Simulation summary

We ran r2SCAN + SOC on CsZnInAs2 (C2/m) and found that its spin splitting of the valence band is 0.00 meV, its linear-in-k valence-band spin-splitting parameter is 0.00 eV Å, its energy separation of the spin-split conduction bands is 0.00 meV and its spin-splitting parameter α of the conduction band is 0.00 eV Å.
When CsGa2P5O16 (Pc) is calculated with r2SCAN + SOC, the spin splitting of the valence band is 0.00 meV and the energy separation of the spin-split conduction bands is 0.00 meV.
We ran r2SCAN + SOC on (PCl4)(ICl2) (P-421m) and found that its spin splitting of the valence band is 11 meV and its energy separation of the spin-split conduction bands is 0.00 meV.
We ran r2SCAN + SOC on La4Si2O7Se3 (I41/amd) and found that its spin splitting of the valence band is 0.00 meV, its linear-in-k valence-band spin-splitting parameter is 0.00 eV Å, its energy separation of the spin-split conduction bands is 0.00 meV and its spin-splitting parameter α of the conduction band is 0.00 eV Å.
We ran r2SCAN + SOC on CaY2F8 (C2/m) and found that its spin splitting of the valence band is 0.00 meV, its linear-in-k valence-band spin-splitting parameter is 0.00 eV Å, its energy separation of the spin-split conduction bands is 0.00 meV and its spin-splitting parameter α of the conduction band is 0.00 eV Å.
When Ba2GeO2S2 (P21/m) is calculated with r2SCAN + SOC, the spin splitting of the valence band is 0.00 meV, the linear-in-k valence-band spin-splitting parameter is 0.00 eV Å, the energy separation of the spin-split conduction bands is 0.00 meV and the spin-splitting parameter α of the conduction band is 0.00 eV Å.
When Rb3VTe3Se (R3m) is calculated with r2SCAN + SOC, the spin splitting of the valence band is 0.00 meV, the linear-in-k valence-band spin-splitting parameter is 0.08 eV Å and the energy separation of the spin-split conduction bands is 0.00 meV.
We ran r2SCAN + SOC on C15H14FNO2 (C2) and found that its spin splitting of the valence band is 0.00 meV and its energy separation of the spin-split conduction bands is 0.00 meV.
When CuTaF6 (I4/m) is calculated with r2SCAN + SOC, the spin splitting of the valence band is 0.00 meV, the linear-in-k valence-band spin-splitting parameter is 0.00 eV Å, the Δ_SO (conduction band) is 0.48 eV, the energy separation of the spin-split conduction bands is 0.00 meV and the spin-splitting parameter α of the conduction band is 0.00 eV Å.
We ran r2SCAN + SOC on LiGeSbSe3 (P3m1) and found that its spin splitting of the valence band is 75 meV, its energy separation of the spin-split conduction bands is 48 meV and its spin-splitting parameter α of the conduction band is 0.88 eV Å.
When Ba4N2ClF (R-3m) is calculated with r2SCAN + SOC, the spin splitting of the valence band is 0.00 meV, the linear-in-k valence-band spin-splitting parameter is 0.00 eV Å, the energy separation of the spin-split conduction bands is 0.00 meV and the spin-splitting parameter α of the conduction band is 0.00 eV Å.
We ran r2SCAN + SOC on Rb2Th(AsO4)2 (P21/c) and found that its spin splitting of the valence band is 0.00 meV, its linear-in-k valence-band spin-splitting parameter is 0.00 eV Å, its energy separation of the spin-split conduction bands is 0.00 meV and its spin-splitting parameter α of the conduction band is 0.00 eV Å.